Computed values

Q: What does r²SCAN give for Zr5GaSn3 (P6_3/mcm)?
A: The volume of the conventional unit cell is 385.9 Å³, the number of atoms in the cell is 18 and the volume per atom is 21.44 Å³.

Task: estimate the MACE-MPA-0 (machine-learned potential) result for Sr6AgIn (I4/mmm).
Answer: volume of the conventional unit cell (Z = 2) 696.3 Å³ and volume per atom 43.52 Å³

Task: estimate the r²SCAN result for Au6TaNbS8 (P-4m2).
Answer: volume of the conventional unit cell (16 atoms) 416.2 Å³ and volume per atom 26.01 Å³

Q: What does r²SCAN give for TaSi4CGe4 (Imm2)?
A: The volume of the conventional unit cell is 386.5 Å³, the number of formula units Z is 2 and the volume per atom is 19.33 Å³.

Task: estimate the PET-OMAD-S (machine-learned potential) result for scandium oxyfluoride (ScOF) (Pnma).
Answer: volume of the conventional unit cell 132.1 Å³, number of formula units Z 4 and volume per atom 11.01 Å³

Q: What does PET-OMat-S+D3(BJ) (machine-learned potential) give for YScIn2N4 (Pmm2)?
A: The volume of the conventional unit cell (Z = 1) is 102.1 Å³ and the volume per atom is 12.76 Å³.

Q: What does GGA-PBEsol give for SrMg2Te3 (P-3m1)?
A: The volume of the conventional unit cell is 174.0 Å³ and the number of formula units Z is 1.

Q: What does HSE give for PdNiP (P-62m)?
A: The volume of the conventional unit cell (9 atoms) is 110.3 Å³.

Q: What does r²SCAN give for Cr2Pd2C (R-3m)?
A: The volume of the conventional unit cell (hexagonal axes, Z = 3) is 176.0 Å³.

Q: What does r²SCAN give for Ti4SnN3 (P63/mmc)?
A: The volume of the conventional unit cell (Z = 2) is 189.0 Å³ and the volume per atom is 11.81 Å³.

Task: estimate the GGA-PBE result for MgZn2O3 (Imm2).
Answer: volume of the conventional unit cell (Z = 2) 147.7 Å³ and volume per atom 12.31 Å³

Q: What does r²SCAN give for PdAg8 (I4/mmm)?
A: The volume of the conventional unit cell (18 atoms) is 305.3 Å³.

Q: What does LDA give for SnO (Pmn21)?
A: The volume of the conventional unit cell (Z = 2) is 69.29 Å³.

Task: estimate the PET-MAD-S 1.6 (machine-learned potential) result for ZrHf5C2N4 (C2/m).
Answer: volume of the conventional unit cell 289.1 Å³ and number of atoms in the cell 24

Q: What does MACE-MPA-0 (machine-learned potential) give for Y4HfAu5 (P4/mmm)?
A: The volume of the conventional unit cell is 227.7 Å³ and the number of formula units Z is 1.

Task: estimate the PET-MAD-S 1.6 (machine-learned potential) result for Al2AsP (P-4m2).
Answer: volume of the conventional unit cell 86.81 Å³ and number of formula units Z 1